We ran PET-OMat-S+D3(BJ) (machine-learned potential) on BiSbTe3 in P2/m, #10 and found that its cell volume is 329.8 Å³ and its number of formula units Z is 2.

When alpha-Ti in P63/mmc, #194 is calculated with PBE, the cell volume is 34.62 Å³ and the number of atoms in the cell is 2.

When Cu3SiS4 in Pmn21, #31 is calculated with r2SCAN, the cell volume is 278.7 Å³ and the number of atoms in the cell is 16.

When InGa3O6 in Cm, #8 is calculated with PBEsol, the cell volume is 232.8 Å³, the number of atoms in the cell is 20 and the volume per atom is 11.64 Å³.

When In2AlAs3 in C2221, #20 is calculated with PBEsol, the cell volume is 629.0 Å³ and the number of formula units Z is 4.

We ran PET-MAD-S 1.6 (machine-learned potential) on Rh3In in P63/mmc, #194 and found that its cell volume is 120.6 Å³, its number of atoms in the cell is 8 and its volume per atom is 15.08 Å³.

When Nb6CN2 in P-31m, #162 is calculated with r²SCAN+SOC, the cell volume (9 atoms) is 122.9 Å³.

When Pt3SSe5 in P31m, #157 is calculated with vdW-DF2, the cell volume is 217.3 Å³ and the number of formula units Z is 1.

We ran r²SCAN+rVV10 on ZnMn3Te4 in I-42m, #121 and found that its cell volume (16 atoms) is 483.2 Å³ and its volume per atom is 30.20 Å³.

We ran r2SCAN on MgTi3N in Pm-3m, #221 and found that its cell volume is 73.19 Å³ and its number of atoms in the cell is 5.

When In2PBi in I-42d is calculated with r²SCAN+SOC, the cell volume (16 atoms) is 503.7 Å³.

When Zr4NbC3N2 in Imm2 is calculated with r2SCAN, the cell volume is 246.5 Å³ and the number of formula units Z is 2.